With HSE06 with spin–orbit coupling, we obtain for electrons as charge carriers in BiFO₆Ta₂ [No. 74] a peak thermoelectric power factor per relaxation time at room temperature for a thermopower magnitude of 100 μV/K or more of 3.4 ×10¹⁰ W/(m K² s).
With r²SCAN with spin–orbit coupling, we obtain for holes in HgMgSSe [No. 160] (remark: The undoped crystal's own electrons and holes change the coefficient by 10 μV/K or more up to 10¹⁸ per cm³ at 900 K, and the second set's often at heavier doping and lower temperature too. Those values hang on the gap, and on giving electrons and holes the same relaxation time. r2SCAN usually makes a gap too narrow. HSE06 gives these bands a gap of 1.12 eV) a peak τ-scaled power factor σS²/τ at room temperature of 6.6 ×10¹⁰ W/(m K² s), a peak τ-scaled power factor σS²/τ at 600 K of 21 ×10¹⁰ W/(m K² s) and a peak τ-scaled power factor σS²/τ at 900 K of 36 ×10¹⁰ W/(m K² s).
Calculations on holes in Ba5Sb2OSe [P4/mmm] with r²SCAN with spin–orbit coupling (remark: The undoped crystal's own electrons and holes change the coefficient by 10 μV/K or more up to 10¹⁸ per cm³ at 900 K, and the second set's often at heavier doping and lower temperature too. Those values hang on the gap, and on giving electrons and holes the same relaxation time. r2SCAN usually makes a gap too narrow) yield a peak τ-scaled power factor σS²/τ at room temperature of 3.6 ×10¹⁰ W/(m K² s), a peak τ-scaled power factor σS²/τ at 600 K of 7.2 ×10¹⁰ W/(m K² s) and a peak τ-scaled power factor σS²/τ at 900 K of 13 ×10¹⁰ W/(m K² s).
Calculations on electrons as charge carriers in B₂C₂Ho [No. 127] with r²SCAN with spin–orbit coupling (remark: The undoped crystal's own electrons and holes change the coefficient by 10 μV/K or more up to 10²⁰ per cm³ at 300 K, up to 10²¹ at 600 K and up to 10²¹ at 900 K, and the second set's often at heavier doping and lower temperature too. Those values hang on the overlap, and on giving electrons and holes the same relaxation time. r2SCAN can close a real gap. In the DFT code and without spin-orbit coupling, HSE06 gives these bands no gap) yield a peak τ-scaled power factor σS²/τ at room temperature of 1.4 ×10¹⁰ W/(m K² s), a peak τ-scaled power factor σS²/τ at 600 K of 5.5 ×10¹⁰ W/(m K² s) and a peak τ-scaled power factor σS²/τ at 900 K of 10 ×10¹⁰ W/(m K² s).